{"formula": "InN3H9Cl3", "sg": "#2", "xc": "r²SCAN with spin–orbit coupling", "spin-splitting energy ΔE (VB) [meV]": 0.00, "valence-band linear Rashba/Dresselhaus spin-splitting coefficient [eV Å]": 0.00, "energy separation of the spin-split conduction bands [meV]": 0.00, "coefficient α of the linear-in-k spin splitting in the conduction band [eV Å]": 0.00}
{"formula": "In4IBrCl2", "sg": "#10", "xc": "r²SCAN with spin–orbit coupling", "spin-splitting energy ΔE (VB) [meV]": 0.00, "valence-band linear Rashba/Dresselhaus spin-splitting coefficient [eV Å]": 0.00, "energy separation of the spin-split conduction bands [meV]": 0.00, "coefficient α of the linear-in-k spin splitting in the conduction band [eV Å]": 0.00}
{"formula": "C9H9N3O2S2", "sg": "#2", "xc": "r²SCAN with spin–orbit coupling", "spin-splitting energy ΔE (VB) [meV]": 0.00, "valence-band linear Rashba/Dresselhaus spin-splitting coefficient [eV Å]": 0.00, "energy separation of the spin-split conduction bands [meV]": 0.00, "coefficient α of the linear-in-k spin splitting in the conduction band [eV Å]": 0.00}
{"formula": "arsenopyrite-type RuAsS", "xc": "r²SCAN with spin–orbit coupling", "spin-splitting energy ΔE (VB) [meV]": 0.00, "valence-band linear Rashba/Dresselhaus spin-splitting coefficient [eV Å]": 0.00, "energy separation of the spin-split conduction bands [meV]": 0.00, "coefficient α of the linear-in-k spin splitting in the conduction band [eV Å]": 0.00}
{"formula": "SrI2", "sg": "Pnma", "xc": "r²SCAN with spin–orbit coupling", "spin-splitting energy ΔE (VB) [meV]": 0.00, "valence-band linear Rashba/Dresselhaus spin-splitting coefficient [eV Å]": 0.00, "energy separation of the spin-split conduction bands [meV]": 0.00, "coefficient α of the linear-in-k spin splitting in the conduction band [eV Å]": 0.00}
{"formula": "CaGe7N10", "sg": "Pc", "xc": "r²SCAN with spin–orbit coupling", "spin-splitting energy ΔE (VB) [meV]": 0.00, "energy separation of the spin-split conduction bands [meV]": 0.00}
{"formula": "KH2PO4", "sg": "#43", "xc": "r²SCAN with spin–orbit coupling", "spin-splitting energy ΔE (VB) [meV]": 12, "valence-band linear Rashba/Dresselhaus spin-splitting coefficient [eV Å]": 0.07, "energy separation of the spin-split conduction bands [meV]": 0.00}
{"formula": "FrAsBrF3", "sg": "C2/m", "xc": "r²SCAN with spin–orbit coupling", "spin-splitting energy ΔE (VB) [meV]": 0.00, "valence-band linear Rashba/Dresselhaus spin-splitting coefficient [eV Å]": 0.00, "energy separation of the spin-split conduction bands [meV]": 0.00, "coefficient α of the linear-in-k spin splitting in the conduction band [eV Å]": 0.00}
{"formula": "LaTiNbO6", "sg": "Pna21", "xc": "r²SCAN with spin–orbit coupling", "spin-splitting energy ΔE (VB) [meV]": 5, "energy separation of the spin-split conduction bands [meV]": 0.00}
{"formula": "In2Ca3P4", "sg": "#15", "xc": "r²SCAN with spin–orbit coupling", "spin-splitting energy ΔE (VB) [meV]": 0.00, "valence-band linear Rashba/Dresselhaus spin-splitting coefficient [eV Å]": 0.00, "energy separation of the spin-split conduction bands [meV]": 0.00, "coefficient α of the linear-in-k spin splitting in the conduction band [eV Å]": 0.00}
{"formula": "Na7O2I2Cl", "sg": "I4/mmm", "xc": "r²SCAN with spin–orbit coupling", "spin-splitting energy ΔE (VB) [meV]": 0.00, "valence-band linear Rashba/Dresselhaus spin-splitting coefficient [eV Å]": 0.00, "energy separation of the spin-split conduction bands [meV]": 0.00, "coefficient α of the linear-in-k spin splitting in the conduction band [eV Å]": 0.00}
{"formula": "SrLa2Te4", "sg": "Cmcm", "xc": "r²SCAN with spin–orbit coupling", "spin-splitting energy ΔE (VB) [meV]": 0.00, "valence-band linear Rashba/Dresselhaus spin-splitting coefficient [eV Å]": 0.00, "energy separation of the spin-split conduction bands [meV]": 0.00, "coefficient α of the linear-in-k spin splitting in the conduction band [eV Å]": 0.00}
{"formula": "SnSb4Te7", "sg": "P-3m1", "xc": "r²SCAN with spin–orbit coupling", "spin-splitting energy ΔE (VB) [meV]": 0.00, "valence-band linear Rashba/Dresselhaus spin-splitting coefficient [eV Å]": 0.00, "energy separation of the spin-split conduction bands [meV]": 0.00, "coefficient α of the linear-in-k spin splitting in the conduction band [eV Å]": 0.00}
{"formula": "MgO", "sg": "#156", "xc": "r²SCAN with spin–orbit coupling", "spin-splitting energy ΔE (VB) [meV]": 0.00, "energy separation of the spin-split conduction bands [meV]": 0.00}
{"formula": "TiZnSb2O6", "sg": "#6", "xc": "r²SCAN with spin–orbit coupling", "spin-splitting energy ΔE (VB) [meV]": 14, "energy separation of the spin-split conduction bands [meV]": 0.00}
{"formula": "C10H17NO5S", "sg": "#5", "xc": "r²SCAN with spin–orbit coupling", "spin-splitting energy ΔE (VB) [meV]": 0.00, "energy separation of the spin-split conduction bands [meV]": 0.00}
{"formula": "ordered Mg0.5Cd0.5Te", "sg": "#38", "xc": "r²SCAN with spin–orbit coupling", "spin-splitting energy ΔE (VB) [meV]": 0.00, "valence-band linear Rashba/Dresselhaus spin-splitting coefficient [eV Å]": 0.14, "energy separation of the spin-split conduction bands [meV]": 0.00, "coefficient α of the linear-in-k spin splitting in the conduction band [eV Å]": 0.18}
{"formula": "C8H18BrNO2SZn", "sg": "#2", "xc": "r²SCAN with spin–orbit coupling", "spin-splitting energy ΔE (VB) [meV]": 0.00, "valence-band linear Rashba/Dresselhaus spin-splitting coefficient [eV Å]": 0.00, "energy separation of the spin-split conduction bands [meV]": 0.00, "coefficient α of the linear-in-k spin splitting in the conduction band [eV Å]": 0.00}
{"formula": "AgCN4H4", "sg": "P-1", "xc": "r²SCAN with spin–orbit coupling", "spin-splitting energy ΔE (VB) [meV]": 0.00, "valence-band linear Rashba/Dresselhaus spin-splitting coefficient [eV Å]": 0.00, "energy separation of the spin-split conduction bands [meV]": 0.00, "coefficient α of the linear-in-k spin splitting in the conduction band [eV Å]": 0.00}
{"formula": "Zn2SrBaO2Se2", "sg": "#156", "xc": "r²SCAN with spin–orbit coupling", "spin-splitting energy ΔE (VB) [meV]": 0.00, "energy separation of the spin-split conduction bands [meV]": 0.00, "coefficient α of the linear-in-k spin splitting in the conduction band [eV Å]": 0.15}
{"formula": "Na2FrP", "sg": "#59", "xc": "r²SCAN with spin–orbit coupling", "spin-splitting energy ΔE (VB) [meV]": 0.00, "valence-band linear Rashba/Dresselhaus spin-splitting coefficient [eV Å]": 0.00, "energy separation of the spin-split conduction bands [meV]": 0.00, "coefficient α of the linear-in-k spin splitting in the conduction band [eV Å]": 0.00}
{"formula": "Co2SrO4", "sg": "#59", "xc": "r²SCAN with spin–orbit coupling", "spin-splitting energy ΔE (VB) [meV]": 0.00, "valence-band linear Rashba/Dresselhaus spin-splitting coefficient [eV Å]": 0.00, "energy separation of the spin-split conduction bands [meV]": 0.00, "coefficient α of the linear-in-k spin splitting in the conduction band [eV Å]": 0.00}
{"formula": "In2Tl3NaCl6", "sg": "#12", "xc": "r²SCAN with spin–orbit coupling", "spin-splitting energy ΔE (VB) [meV]": 0.00, "valence-band linear Rashba/Dresselhaus spin-splitting coefficient [eV Å]": 0.00, "energy separation of the spin-split conduction bands [meV]": 0.00, "coefficient α of the linear-in-k spin splitting in the conduction band [eV Å]": 0.00}
{"formula": "Ac5As2O10Cl", "sg": "#12", "xc": "r²SCAN with spin–orbit coupling", "spin-splitting energy ΔE (VB) [meV]": 0.00, "valence-band linear Rashba/Dresselhaus spin-splitting coefficient [eV Å]": 0.00, "energy separation of the spin-split conduction bands [meV]": 0.00, "coefficient α of the linear-in-k spin splitting in the conduction band [eV Å]": 0.00}
{"formula": "ScNaCl4", "sg": "#60", "xc": "r²SCAN with spin–orbit coupling", "spin-splitting energy ΔE (VB) [meV]": 0.00, "valence-band linear Rashba/Dresselhaus spin-splitting coefficient [eV Å]": 0.00, "energy separation of the spin-split conduction bands [meV]": 0.00, "coefficient α of the linear-in-k spin splitting in the conduction band [eV Å]": 0.00}
{"formula": "W2ScAgO8", "sg": "#1", "xc": "r²SCAN with spin–orbit coupling", "spin-splitting energy ΔE (VB) [meV]": 16, "valence-band linear Rashba/Dresselhaus spin-splitting coefficient [eV Å]": 0.15, "energy separation of the spin-split conduction bands [meV]": 24, "coefficient α of the linear-in-k spin splitting in the conduction band [eV Å]": 0.10}
{"formula": "HfInF5", "sg": "#14", "xc": "r²SCAN with spin–orbit coupling", "spin-splitting energy ΔE (VB) [meV]": 0.00, "valence-band linear Rashba/Dresselhaus spin-splitting coefficient [eV Å]": 0.00, "energy separation of the spin-split conduction bands [meV]": 0.00, "coefficient α of the linear-in-k spin splitting in the conduction band [eV Å]": 0.00}
{"formula": "(Cl2)(AsF6)", "sg": "C2/m", "xc": "r²SCAN with spin–orbit coupling", "spin-splitting energy ΔE (VB) [meV]": 0.00, "valence-band linear Rashba/Dresselhaus spin-splitting coefficient [eV Å]": 0.00, "energy separation of the spin-split conduction bands [meV]": 0.00, "coefficient α of the linear-in-k spin splitting in the conduction band [eV Å]": 0.00}
{"formula": "Y2BaGe3O10", "sg": "#11", "xc": "r²SCAN with spin–orbit coupling", "spin-splitting energy ΔE (VB) [meV]": 0.00, "valence-band linear Rashba/Dresselhaus spin-splitting coefficient [eV Å]": 0.00, "energy separation of the spin-split conduction bands [meV]": 0.00, "coefficient α of the linear-in-k spin splitting in the conduction band [eV Å]": 0.00}
{"formula": "V2LuK3O8", "sg": "#11", "xc": "r²SCAN with spin–orbit coupling", "spin-splitting energy ΔE (VB) [meV]": 0.00, "valence-band linear Rashba/Dresselhaus spin-splitting coefficient [eV Å]": 0.00, "energy separation of the spin-split conduction bands [meV]": 0.00, "coefficient α of the linear-in-k spin splitting in the conduction band [eV Å]": 0.00}
{"formula": "C6H6LaNO8S", "sg": "#2", "xc": "r²SCAN with spin–orbit coupling", "spin-splitting energy ΔE (VB) [meV]": 0.00, "valence-band linear Rashba/Dresselhaus spin-splitting coefficient [eV Å]": 0.00, "energy separation of the spin-split conduction bands [meV]": 0.00, "coefficient α of the linear-in-k spin splitting in the conduction band [eV Å]": 0.00}
{"formula": "Mg3Ag2Cl8", "sg": "#12", "xc": "r²SCAN with spin–orbit coupling", "spin-splitting energy ΔE (VB) [meV]": 0.00, "valence-band linear Rashba/Dresselhaus spin-splitting coefficient [eV Å]": 0.00, "energy separation of the spin-split conduction bands [meV]": 0.00, "coefficient α of the linear-in-k spin splitting in the conduction band [eV Å]": 0.00}